{"formula": "orthorhombic AsBa2MgP", "sg": "Cmc2_1", "xc": "r2SCAN+rVV10", "gap slope with pressure [meV/GPa]": -27.2, "calculated gap slope with log volume [eV]": 1.09, "hydrostatic bulk modulus [GPa]": 40.1}